At the WC level, CdMnO2 (C2/m) shows a net magnetic moment of 0.00 μB/formula unit.
At the r2SCAN+rVV10 level, Tl2BaCdBr2F4 (P4/nmm) shows a net magnetic moment of 0.00 μB/formula unit.
According to r2SCAN, OsSeS (Pmn21) has a net magnetic moment of 0.00 μB/formula unit.
According to r2SCAN+rVV10, BaPbSnBi (Pmmm) has a net magnetic moment of 0.00 μB/formula unit.
According to r2SCAN+rVV10, Mg3MnTe4 (P-4m2) has a net magnetic moment of 0.00 μB/formula unit.
According to r2SCAN, RbZr4O2N3 (R-3m) has a net magnetic moment of 0.00 μB/formula unit.
At the r2SCAN level, TaCrMn (Imma) (remark: other calculations of this phase find no net moment) shows a net magnetic moment of 1.53 μB/formula unit.
At the r2SCAN+rVV10 level, PbNbSe2 (P63/mmc) shows a net magnetic moment of 0.00 μB/formula unit.
At the r2SCAN level, Eu2(SO4)3 (R-3c) shows a net magnetic moment of 12.00 μB/formula unit.
According to r2SCAN+U, Ag3PuCl6 (R-3) has a net magnetic moment of 5.0 μB/formula unit.
According to r2SCAN, Mn3Ir (Pm-3m) (remark: doubtful) has a net magnetic moment of 12.49 μB/formula unit.
According to r2SCAN, Sc2Hf3N4 (C2/m) has a net magnetic moment of 0.00 μB/formula unit.
At the r2SCAN+rVV10 level, AsTeCl (F-43m) shows a net magnetic moment of 0.00 μB/formula unit.
At the r2SCAN level, GdLu2H3O3 (Imm2) shows a net magnetic moment of 0.00 μB/formula unit.
According to r2SCAN+U, Sr2MnPtO6 (Fm-3m) has a net magnetic moment of 4.04 μB/formula unit.
At the r2SCAN level, YbSnCl4 (P2/m) shows a net magnetic moment of 0.00 μB/formula unit.